Q: What does r2SCAN+rVV10 with HSE06 band edges give for R-3m RbSmSe2(10-14) on I-43m Li3NbO4(110) (remark: 4f levels left out)?
A: The Ev(RbSmSe2) - Ev(Li3NbO4) is 2.74 eV and the Ec(RbSmSe2) - Ec(Li3NbO4) is -0.237 eV.

Q: What does r2SCAN+rVV10 with dielectric-dependent hybrid r2SCAN band edges give for the MgGeAs2(001)/cubic CdS(100) heterojunction (remark: not checked against measurements)?
A: The Ev(MgGeAs2) - Ev(CdS) is 1.18 eV and the Ec(MgGeAs2) - Ec(CdS) is 0.26 eV.

Task: estimate the r2SCAN+rVV10 with dielectric-dependent hybrid r2SCAN band edges result for Fd-3m Si(110) on I-42d ZnGeAs2(110) (remark: not checked against measurements).
Answer: Ev(Si) - Ev(ZnGeAs2) -0.32 eV and Ec(Si) - Ec(ZnGeAs2) -0.19 eV

Task: estimate the r2SCAN+rVV10 with HSE06 band edges result for the ThCu2P2(10-11)/Sb2Te3(0001) heterojunction.
Answer: Ev(ThCu2P2) - Ev(Sb2Te3) 0.297 eV and Ec(ThCu2P2) - Ec(Sb2Te3) 0.434 eV

Task: estimate the HSE06 result for the GaSb(110)/CuInTe2(110) heterojunction.
Answer: Ev(GaSb) - Ev(CuInTe2) 0.31 eV

Task: estimate the r2SCAN+rVV10 with HSE06 band edges result for the ZnSe(110)/AlAs(110) heterojunction.
Answer: Ev(ZnSe) - Ev(AlAs) -0.53 eV
Experiment gives the interface of ZnSe with AlAs a valence band offset of 0.4 eV (AlAs's edge is the higher).

Task: estimate the r2SCAN+rVV10 with HSE06 band edges result for C2/m BiS2(10-1) on Fd-3m Si(111).
Answer: Ev(BiS2) - Ev(Si) -0.632 eV and Ec(BiS2) - Ec(Si) -0.322 eV

Task: estimate the r2SCAN+rVV10 with HSE06 band edges result for the Ge(100)/t-ZrO2(001) heterojunction.
Answer: Ev(Ge) - Ev(ZrO2) 4.58 eV and Ec(Ge) - Ec(ZrO2) -0.44 eV
Measurements on the interface of Ge with ZrO2 find a valence band offset of 3.36 eV (Ge's edge is the higher, PLD film, XPS) and a conduction band offset of 1.76 eV (in size, XPS).

Q: What does r2SCAN+rVV10 with HSE06 band edges give for P63/mmc MoS2(0001) on R-3 ZnGeO3(0001)?
A: The Ev(MoS2) - Ev(ZnGeO3) is 1.37 eV and the Ec(MoS2) - Ec(ZnGeO3) is -1.65 eV.

Task: estimate the r2SCAN+rVV10 with HSE06 band edges result for the KCl(100)/IrF3(10-11) heterojunction.
Answer: Ev(KCl) - Ev(IrF3) -0.262 eV and Ec(KCl) - Ec(IrF3) 3.10 eV

Q: What does r2SCAN+rVV10 with HSE06 band edges give for the trigonal SiO2(01-11)/GeS(100) heterojunction?
A: The Ev(SiO2) - Ev(GeS) is -3.18 eV and the Ec(SiO2) - Ec(GeS) is 3.00 eV.

Task: estimate the r2SCAN+rVV10 result for the CdSnP2(110)/GaAs(110) heterojunction (remark: not checked against measurements).
Answer: Ev(CdSnP2) - Ev(GaAs) -0.29 eV and Ec(CdSnP2) - Ec(GaAs) -0.37 eV

Q: What does r2SCAN+rVV10 with HSE06 band edges give for the hexagonal GaN(11-20)/CaNb2O6(100) heterojunction?
A: The Ev(GaN) - Ev(CaNb2O6) is 1.24 eV and the Ec(GaN) - Ec(CaNb2O6) is -0.845 eV.

Q: What does r2SCAN+rVV10 with HSE06 band edges give for the CrGeTe3(0001)/trigonal La2O3(0001) heterojunction?
A: The Ev(CrGeTe3) - Ev(La2O3) is 1.15 eV and the Ec(CrGeTe3) - Ec(La2O3) is -3.46 eV.

Q: What does r2SCAN+rVV10 with HSE06 band edges give for the cubic CdSe(110)/Tm2O3(110) heterojunction (remark: 4f levels left out)?
A: The Ev(CdSe) - Ev(Tm2O3) is 1.61 eV and the Ec(CdSe) - Ec(Tm2O3) is -2.64 eV.

Task: estimate the r2SCAN+rVV10 with HSE06 band edges result for the Ge(100)/BaAgP(10-10) heterojunction.
Answer: Ev(Ge) - Ev(BaAgP) 0.11 eV and Ec(Ge) - Ec(BaAgP) 0.05 eV

Q: What does r2SCAN+rVV10 with HSE06 band edges give for Cmm2 V2MoO8(010) on F-43m GaP(110)?
A: The Ev(V2MoO8) - Ev(GaP) is -0.89 eV and the Ec(V2MoO8) - Ec(GaP) is -1.15 eV.

Q: What does r2SCAN+rVV10 with HSE06 band edges give for the HoN(100)/La2O2Se(0001) heterojunction (remark: 4f levels left out)?
A: The Ev(HoN) - Ev(La2O2Se) is 1.00 eV and the Ec(HoN) - Ec(La2O2Se) is -1.43 eV.

Task: estimate the r2SCAN+rVV10 with HSE06 band edges result for the AlGaN2(010) [wurtzite (10-10)]/CaMg2N2(0001) heterojunction.
Answer: Ev(AlGaN2) - Ev(CaMg2N2) -1.26 eV and Ec(AlGaN2) - Ec(CaMg2N2) -0.181 eV

Task: estimate the r2SCAN+rVV10 with HSE06 band edges result for the Ba2TiO4(010)/BaTe2(101) heterojunction.
Answer: Ev(Ba2TiO4) - Ev(BaTe2) -2.33 eV and Ec(Ba2TiO4) - Ec(BaTe2) 2.35 eV

Q: What does r2SCAN+rVV10 with HSE06 band edges give for the MoSe2(0001)/AlP(110) heterojunction?
A: The Ev(MoSe2) - Ev(AlP) is 1.03 eV and the Ec(MoSe2) - Ec(AlP) is 0.167 eV.

Q: What does r2SCAN+rVV10 with HSE06 band edges give for the MoSe2(0001)/LiC(101) heterojunction?
A: The Ev(MoSe2) - Ev(LiC) is 0.92 eV and the Ec(MoSe2) - Ec(LiC) is -2.32 eV.

Task: estimate the r2SCAN+rVV10 with HSE06 band edges result for the YScO3(110)/La4Ti3O12(0001) heterojunction.
Answer: Ev(YScO3) - Ev(La4Ti3O12) 0.722 eV and Ec(YScO3) - Ec(La4Ti3O12) 2.53 eV

Q: What does r2SCAN+rVV10 with HSE06 band edges give for the InGaAs2(112) [zincblende (110)]/HgCdTe2(100) [zincblende (110)] heterojunction?
A: The Ev(InGaAs2) - Ev(HgCdTe2) is 0.303 eV and the Ec(InGaAs2) - Ec(HgCdTe2) is 0.430 eV.